Crystal & Symmetry & Method & Remark & Result \\
\hline
Hf3InP & Cmcm & DFT-PBEsol & - & conventional cell volume 404.8 Å³; number of atoms in the cell 20 \\
Sc2CoAgGa4 & Amm2 & DFT-r2SCAN & - & conventional cell volume 263.2 Å³; number of formula units Z 2 \\
BaVMnP2 & I-4m2 & rVV10 & doubtful & cell volume 200.0 Å³; number of atoms in the cell 10 \\
VMnCoPt & P-1 & MACE-MPA-0 (machine-learned potential) & - & unit cell volume 51.91 Å³; number of atoms in the cell 4; volume per atom 12.98 Å³ \\
AlMo3N5 & C2/m & DFT-r2SCAN & - & unit-cell volume 731.5 Å³; number of formula units Z 8 \\
InSnTe2 & P4/mmm & DFT-r2SCAN & - & conventional cell volume 125.3 Å³; number of formula units Z 1 \\
Ti6RhCu & I4/mmm & DFT-PBEsol & - & cell volume (16 atoms) 244.8 Å³ \\
CeCuOTe & P4/nmm & mBEEF & - & cell volume V 159.1 Å³; number of formula units Z 2 \\
TiMn15Ni16 & Fm-3m & DFT-r2SCAN & - & cell volume 1603 Å³; number of formula units Z 4; volume per atom 12.52 Å³ \\
BiSb3Se3Te3 & R3m & rev-vdW-DF2 & - & unit cell volume (hexagonal axes) 908.6 Å³; number of atoms in the cell 30; volume per atom 30.29 Å³ \\
La4YN5 & I4 & DFT-r2SCAN & - & unit cell volume 359.4 Å³; number of atoms in the cell 20 \\
Na4Np3TiS8 & R-3m & DFT-r2SCAN & - & unit cell volume (hexagonal axes, Z = 3) 1090 Å³ \\
Nb4AsP3 & C2 & SevenNet-0 (machine-learned potential) & - & unit cell volume 267.1 Å³; number of formula units Z 2 \\
Ba2Zn & I4/mmm & PET-OMat-S (machine-learned potential) & - & unit cell volume 263.0 Å³; number of formula units Z 2 \\
HgBr & I4/mmm & rev-vdW-DF2 & - & volume of the conventional unit cell (8 atoms) 244.6 Å³ \\
LaGa2 & P6/mmm & DFT-r2SCAN & - & unit cell volume (Z = 1) 71.70 Å³ \\